Computed values

Y15ScAu16(1 1 0) surface in Fm-3m, cubic by DFT (r2SCAN) => surface energy 1.08 J/m2
Ti5Ge4(1 1 1) surface in Pnma, orthorhombic by DFT (r2SCAN) => surface energy 1.84 J/m2
Sr3Cu2Fe2O5Se2(0 0 1) surface in I4/mmm, tetragonal, top layer a half-occupied layer of Cu, then Se by DFT (r2SCAN) => surface energy 0.87 J/m2
Cu3AsSeS3 in Cm, (221) surface by DFT (r2SCAN) => surface energy 0.32 J/m2
LaSc2Ni(1 1 0) surface in P4/mmm, tetragonal, thickness t = 11.4 Å by mBEEF (remark: doubtful: it includes the strain energy of another functional's geometry) => surface energy 0.97 J/m2
Ti3MoC4(1 0 0) surface in I4/mmm, tetragonal, thickness t = 8.6 Å by DFT (r2SCAN) => surface energy 1.53 J/m2
Ba3SrNb2O9(10-14) surface in P63/m, hexagonal by DFT (r2SCAN) (remark: may be polar) => surface energy 1.14 J/m2
SrSiAs2(1 0 1) surface in I-42d, tetragonal by r2SCAN+rVV10 (remark: may be polar) => surface energy 0.89 J/m2
Sb2(SeO3)2(SeO4) in C2/c, monoclinic, (1 0 0) facet by DFT (r2SCAN) => surface energy 0.21 J/m2
ScTaBe7(01-12) surface in R-3m, rhombohedral by DFT (r2SCAN) => surface energy 2.57 J/m2
TiP-type HfAs(10-10) surface in P63/mmc, hexagonal by DFT (r2SCAN) => surface energy 1.20 J/m2
MoRu2(0 1 0) surface in Cmcm, orthorhombic by DFT (r2SCAN) => surface energy 2.61 J/m2
ScTaN2 in P63/mmc, (11-28) surface by DFT (r2SCAN) => surface energy 2.76 J/m2
SrCaAl4O8(0 1 1) surface in Imm2, orthorhombic by DFT (r2SCAN) => surface energy 1.49 J/m2
CuMgZnAlS4(1 1 0) surface in I-4, tetragonal by DFT (r2SCAN) => surface energy 0.64 J/m2
TlAlTeO6(11-20) surface in P321, trigonal by DFT (r2SCAN) => surface energy 1.07 J/m2